First-principles data

With r2SCAN meta-GGA, we obtain for PtSiZn (Pnma) a width of hyperbolic range of 0.00 eV and a mean interband ε2 from 800 to 2500 nm of 28.
With r2SCAN+rVV10, we obtain for As2SeTe3Y6 (C2/m) a width of hyperbolic range of 0.47 eV and a mean interband ε2 from 800 to 2500 nm of 11.
With r2SCAN meta-GGA, we obtain for AuBa2Ga4Pt3 (P-4m2) a width of hyperbolic range of 0.00 eV and a mean interband ε2 from 800 to 2500 nm of 40.
With r2SCAN meta-GGA, we obtain for CaMg3 (P63/mmc) a width of hyperbolic range of 0.00 eV and a mean interband ε2 from 800 to 2500 nm of 42.
Calculations on As4SSc5 (Immm) with r2SCAN meta-GGA yield a width of hyperbolic range of 0.00 eV and a mean interband ε2 from 800 to 2500 nm of 4.3.
Calculations on InPt4Sc3 (Pmma) with r2SCAN meta-GGA yield a width of hyperbolic range of 0.00 eV and a mean interband ε2 from 800 to 2500 nm of 34.
Calculations on Mg4PdGa3 (Pmm2) with r2SCAN meta-GGA yield a width of hyperbolic range of 0.00 eV and a mean interband ε2 from 800 to 2500 nm of 43.
With r2SCAN meta-GGA, we obtain for Ca2In3Rh2 (C2/m) a width of hyperbolic range of 0.00 eV and a mean interband ε2 from 800 to 2500 nm of 32.
Calculations on GaMo3Ti4 (Pmmm) with r2SCAN meta-GGA yield a width of hyperbolic range of 0.00 eV and a mean interband ε2 from 800 to 2500 nm of 52.
With r2SCAN meta-GGA, we obtain for B2Rh3Tm (P6/mmm) a width of hyperbolic range of 0.00 eV and a mean interband ε2 from 800 to 2500 nm of 32.
Calculations on AgCu7 (P-1) with r2SCAN meta-GGA yield a width of hyperbolic range of 0.00 eV and a mean interband ε2 from 800 to 2500 nm of 1.5.
With r2SCAN meta-GGA, we obtain for Al2GaZn (P4/mmm) a width of hyperbolic range of 0.00 eV and a mean interband ε2 from 800 to 2500 nm of 41.
Calculations on Ag5SnY6 (Immm) with r2SCAN meta-GGA yield a width of hyperbolic range of 0.00 eV and a mean interband ε2 from 800 to 2500 nm of 28.
Calculations on LaMgSn6 (P4/mmm) with r2SCAN meta-GGA yield a width of hyperbolic range of 0.00 eV and a mean interband ε2 from 800 to 2500 nm of 77.
Calculations on Ag2Ba2Mg15 (R-3m) with r2SCAN meta-GGA yield a width of hyperbolic range of 0.00 eV and a mean interband ε2 from 800 to 2500 nm of 48.
With r2SCAN meta-GGA, we obtain for Au3Ca4Pd2 (P-3m1) a width of hyperbolic range of 0.00 eV and a mean interband ε2 from 800 to 2500 nm of 39.
With r2SCAN meta-GGA, we obtain for YMg3Al8 (P3m1) a width of hyperbolic range of 0.00 eV and a mean interband ε2 from 800 to 2500 nm of 91.
With r2SCAN meta-GGA, we obtain for Co3Si (Pmmn) a width of hyperbolic range of 0.00 eV and a mean interband ε2 from 800 to 2500 nm of 43.
Calculations on Al3AuCa3 (C2/m) with r2SCAN meta-GGA yield a width of hyperbolic range of 0.00 eV and a mean interband ε2 from 800 to 2500 nm of 31.
Calculations on IrLaRh (Imma) with r2SCAN meta-GGA yield a width of hyperbolic range of 0.00 eV and a mean interband ε2 from 800 to 2500 nm of 60.
With r2SCAN meta-GGA, we obtain for AgGa4Pt3Y2 (P-4m2) a width of hyperbolic range of 0.00 eV and a mean interband ε2 from 800 to 2500 nm of 46.
Calculations on Au4CuPd3 (C2/m) with r2SCAN meta-GGA yield a width of hyperbolic range of 0.00 eV and a mean interband ε2 from 800 to 2500 nm of 23.
With r2SCAN meta-GGA, we obtain for IrNi4Sc5 (P4/mmm) a width of hyperbolic range of 0.00 eV and a mean interband ε2 from 800 to 2500 nm of 22.
Calculations on Au2InSn2 (P21/m) with r2SCAN meta-GGA yield a width of hyperbolic range of 0.00 eV and a mean interband ε2 from 800 to 2500 nm of 76.
With r2SCAN meta-GGA, we obtain for LaZn4 (Cmcm) a width of hyperbolic range of 0.00 eV and a mean interband ε2 from 800 to 2500 nm of 48.
Calculations on AgGa2Ir2 (P4/mbm) with r2SCAN meta-GGA yield a width of hyperbolic range of 0.00 eV and a mean interband ε2 from 800 to 2500 nm of 32.
With r2SCAN meta-GGA, we obtain for Fe6IrNi (Cmmm) a width of hyperbolic range of 0.00 eV and a mean interband ε2 from 800 to 2500 nm of 46.
Calculations on Bi2InMg9 (P4/mmm) with r2SCAN meta-GGA yield a width of hyperbolic range of 0.00 eV and a mean interband ε2 from 800 to 2500 nm of 43.
Calculations on Mo4Nb3W2 (P-3m1) with r2SCAN meta-GGA yield a width of hyperbolic range of 0.00 eV and a mean interband ε2 from 800 to 2500 nm of 43.
Calculations on Al2Cu8Si (C2/m) with r2SCAN meta-GGA yield a width of hyperbolic range of 0.00 eV and a mean interband ε2 from 800 to 2500 nm of 30.
Calculations on PtSrZr (P4/nmm) with r2SCAN meta-GGA yield a width of hyperbolic range of 0.00 eV and a mean interband ε2 from 800 to 2500 nm of 12.
With r2SCAN meta-GGA, we obtain for AgLa2OSc (P4/mmm) a width of hyperbolic range of 0.00 eV and a mean interband ε2 from 800 to 2500 nm of 24.